Formula	Space group	Theory	Remark	Result
ZnAuSb	P63mc	SevenNet-0 (machine-learned potential)	doubtful: it relaxed to a cell whose proportions differ from the given one's by over 8%	unit cell volume 132.8 Å³; number of formula units Z 2
ZrNi2Si2	I4/mmm	PET-OMat-S (machine-learned potential)	-	cell volume (Z = 2) 137.6 Å³
InAlGa2As4	Cm	optB88-vdW	-	conventional cell volume 405.2 Å³; number of formula units Z 2; volume per atom 25.32 Å³
InOBr (indium oxide bromide)	Pmmn	r2SCAN+rVV10	-	unit cell volume 127.4 Å³; number of formula units Z 2; volume per atom 21.24 Å³
WMoPd4	P4/mmm	MACE-MPA-0 (machine-learned potential)	-	unit cell volume 92.81 Å³; number of formula units Z 1
La2Zn3In5	C2	r²SCAN	-	unit cell volume (Z = 2) 484.6 Å³
zincblende indium monobismuthide	-	WC	-	unit cell volume (8 atoms) 308.0 Å³
Ti3N2	P-3m1	r²SCAN	-	cell volume 56.30 Å³; number of formula units Z 1
Sr2Lu2O5	Pbam	r²SCAN	-	volume of the conventional unit cell 538.9 Å³; number of atoms in the cell 36; volume per atom 14.97 Å³
Sn2GeC	P-4m2	PET-OMat-S (machine-learned potential)	-	unit cell volume (Z = 1) 90.58 Å³; volume per atom 22.64 Å³
TaAlCo4	F-43m	PET-OMat-S (machine-learned potential)	-	conventional cell volume 291.9 Å³; number of formula units Z 4; volume per atom 12.16 Å³
K3NaRu2O8	C2/c	r²SCAN	-	unit cell volume 921.8 Å³; number of formula units Z 4
C49 titanium disilicide	-	PET-OMat-S (machine-learned potential)	-	unit-cell volume 172.7 Å³; number of atoms in the cell 12
Si5C7	P1	LDA	-	unit cell volume (Z = 1) 107.6 Å³
GaAl6Sb7	R3	r²SCAN	-	volume of the unit cell (hexagonal axes, Z = 3) 1234 Å³
CdZn2S3	Imm2	vdW-DF3-opt2	-	conventional cell volume (Z = 2) 255.2 Å³; volume per atom 21.26 Å³